* Ti4MoIr3 (space group #139): HSE unit cell volume 236.1 Å³, number of formula units Z 2